r2SCAN meta-GGA gives monoclinic TiDyO₃Cl (No. 12) a vibrational entropy (50 K) of 10.2 J/(mol K), a vibrational entropy (100 K) of 36.6 J/(mol K), a vibrational entropy (200 K) of 90.0 J/(mol K), a vibrational entropy (298 K) of 133.2 J/(mol K), a vibrational entropy (600 K) of 225.0 J/(mol K) and a vibrational entropy (1000 K) of 298.2 J/(mol K).

r2SCAN meta-GGA gives rhombohedral MgBa₂C₆O₆N₆ (No. 148) a vibrational entropy (50 K) of 25 J/(mol K), a vibrational entropy (100 K) of 84 J/(mol K), a vibrational entropy (200 K) of 204 J/(mol K), a vibrational entropy (298 K) of 304 J/(mol K), a vibrational entropy (600 K) of 548 J/(mol K) and a vibrational entropy (1000 K) of 775 J/(mol K).

PBEsol+DMFT gives orthorhombic Ti₆Ta₃ZrHf₂ (No. 65) an electronic heat capacity coefficient γ of 43.76 mJ/(mol K²).

r2SCAN meta-GGA gives tetragonal GaInRh₂Mg₂Li₂ (No. 115) an energy above hull of 14 meV/atom, a cohesive energy of 3.35 eV/atom, a states at Fermi level of 0.40 per eV per atom, an unenhanced Sommerfeld coefficient of 7.52 mJ/(mol K²) and a density of 6.12 g/cm³.

r2SCAN meta-GGA gives BaAu3Ga (P4/nmm) an energy above hull of 0.0 meV/atom, a cohesive energy of 3.67 eV/atom, a states at Fermi level of 0.23 per eV per atom, an unenhanced Sommerfeld coefficient of 2.70 mJ/(mol K²), a density of 11.18 g/cm³ and a formation energy with spin-orbit coupling of -0.629 eV/atom.

r2SCAN meta-GGA predicts that cubic FeMnNbHf (No. 216) has an energy above hull of 162 meV/atom, a cohesive energy of 5.18 eV/atom, a states at Fermi level of 0.34 per eV per atom, an unenhanced Sommerfeld coefficient of 3.24 mJ/(mol K²), a density of 10.75 g/cm³ and a formation energy with spin-orbit coupling of -0.014 eV/atom.

r2SCAN meta-GGA predicts that orthorhombic Zn₃Ni₂Co (No. 65) has an energy above hull of 40 meV/atom, a cohesive energy of 3.23 eV/atom, a states at Fermi level of 0.32 per eV per atom, an unenhanced Sommerfeld coefficient of 4.56 mJ/(mol K²) and a density of 8.76 g/cm³.

PET-MAD, harmonic, on a structure that the potential relaxed and DFT didn't predicts that Ta4Si (P2/c) has a ratio of the lowest phonon gap's upper edge to its lower (1 if there is no gap) by a learned potential of 1.32, a zero-point energy by a learned potential of 31.7 meV per atom and a vibrational entropy at 298 K by a learned potential of 173.0 J/(mol K).

r2SCAN meta-GGA predicts that rhombohedral Co₄Fe₃ (No. 166) has an energy above hull of 87 meV/atom, a cohesive energy of 4.80 eV/atom, a states at Fermi level of 0.65 per eV per atom, an unenhanced Sommerfeld coefficient of 10.71 mJ/(mol K²) and a density of 8.49 g/cm³.

r2SCAN meta-GGA gives tetragonal GaFeCu₂ (No. 123) an energy above hull of 89 meV/atom, a cohesive energy of 3.85 eV/atom, a states at Fermi level of 0.50 per eV per atom, an unenhanced Sommerfeld coefficient of 4.72 mJ/(mol K²) and a density of 8.61 g/cm³.

r2SCAN meta-GGA predicts that orthorhombic Cu₃YBa₂O₇ (No. 47) has an energy above hull of 9 meV/atom, a cohesive energy of 5.12 eV/atom, a states at Fermi level of 0.19 per eV per atom, an unenhanced Sommerfeld coefficient of 6.0 mJ/(mol K²) and a density of 6.43 g/cm³. As measured, it has a Sommerfeld coefficient of 16.2 mJ/(mol K²) (nominal O7-δ, calorimetry) and a density of 6.38 g/cm³ (X-ray density).

r2SCAN meta-GGA gives HoFeGe2 (P21/m) an energy above hull of 89 meV/atom, a states at Fermi level of 0.46 per eV per atom, an unenhanced Sommerfeld coefficient of 4.36 mJ/(mol K²), a density of 8.44 g/cm³ and a net moment without 4f moments of 0.00 μB per formula unit.